First-principles data

Calculations on SiHS [R-3, rhombohedral] with r2SCAN meta-GGA yield a cell volume (hexagonal axes, Z = 18) of 1090 Å³ and a volume per atom of 20.18 Å³.
Calculations on LiMgSCl [Pmn2_1, orthorhombic] with r2SCAN meta-GGA yield a unit cell volume (Z = 2) of 175.5 Å³.
With DFT-LDA, we obtain for TiAgAu3 [Cm, monoclinic] a cell volume V of 160.1 Å³, a number of formula units Z of 2 and a volume per atom of 16.01 Å³.
Calculations on Zr3InC2 [P6_3/mmc, hexagonal] with r2SCAN meta-GGA yield a conventional cell volume of 199.7 Å³, a number of formula units Z of 2 and a volume per atom of 16.64 Å³.
With r2SCAN meta-GGA, we obtain for Sr3Ga5 [P6_3/mmc, hexagonal] a unit cell volume (Z = 2) of 396.6 Å³.
With MACE-MPA-0 (machine-learned potential), we obtain for TaCo6Cu [P4/mmm, tetragonal] a volume of the conventional unit cell (Z = 1) of 94.08 Å³.
Calculations on Th2PCl2 [P-3m1, trigonal] with r²SCAN+rVV10 yield a unit-cell volume (Z = 1) of 134.5 Å³ and a volume per atom of 26.90 Å³.
Calculations on GdNi5 [P6/mmm, hexagonal] with SevenNet-0 (machine-learned potential) yield a volume of the unit cell of 81.70 Å³, a number of formula units Z of 1 and a volume per atom of 13.62 Å³.
With DFT (PBEsol), we obtain for Zn5HgSe6 [P1, triclinic] a volume of the conventional unit cell (12 atoms) of 252.4 Å³.
Calculations on FeCoSn3Si [C2, monoclinic] with PET-OMat-S (machine-learned potential) yield a unit-cell volume of 204.9 Å³ and a number of atoms in the cell of 12.
With PET-OMAD-S (machine-learned potential), we obtain for ZrTa3C4 [C2/m, monoclinic] a unit cell volume (16 atoms) of 180.9 Å³ and a volume per atom of 11.30 Å³.
With r2SCAN meta-GGA, we obtain for Co5Pt4 [I4/mmm, tetragonal] a cell volume of 234.4 Å³ and a number of atoms in the cell of 18.
Calculations on KAuH3 [I4/mmm, tetragonal] with r2SCAN meta-GGA yield a unit-cell volume of 288.2 Å³, a number of formula units Z of 4 and a volume per atom of 14.41 Å³.
Calculations on MnAgZn3 [Cmcm, orthorhombic] with r2SCAN meta-GGA yield a volume of the conventional unit cell (Z = 4) of 297.2 Å³.
With PET-MAD-S 1.6 (machine-learned potential), we obtain for SrAg2S2 [P-3m1, trigonal] a unit cell volume of 112.1 Å³ and a number of formula units Z of 1.
Calculations on SnS2 [Fd-3m] with r2SCAN meta-GGA yield a unit cell volume of 1135 Å³, a number of formula units Z of 16 and a volume per atom of 23.64 Å³.
Calculations on wurtzite AlAs with r²SCAN+D3(BJ)-ATM+SOC yield a conventional cell volume (4 atoms) of 90.56 Å³.
With r2SCAN meta-GGA, we obtain for Sc4Cu3Ag [Pmmm, orthorhombic] a unit cell volume of 141.8 Å³, a number of atoms in the cell of 8 and a volume per atom of 17.72 Å³.
Calculations on Ba2Ga [I4/mcm, tetragonal] with DFT-LDA yield a volume of the unit cell of 471.0 Å³, a number of formula units Z of 4 and a volume per atom of 39.25 Å³.
Calculations on MoNi [P4/mmm, tetragonal] with r²SCAN+rVV10 yield a unit cell volume of 25.64 Å³, a number of atoms in the cell of 2 and a volume per atom of 12.82 Å³.
Calculations on Ti2Pd2SiGe [Pmn21] with DFT (PBEsol) yield a conventional cell volume of 177.8 Å³ and a number of formula units Z of 2.
With r2SCAN meta-GGA, we obtain for Zr3TiBi2 [Immm] a unit cell volume (12 atoms) of 275.2 Å³.
With r²SCAN+rVV10, we obtain for Ba6Te3SeBr2 [C2/m] a unit cell volume (Z = 2) of 938.6 Å³.
Calculations on CaNiAgGe [P4/nmm, tetragonal] with r2SCAN meta-GGA yield a unit-cell volume (Z = 2) of 157.8 Å³.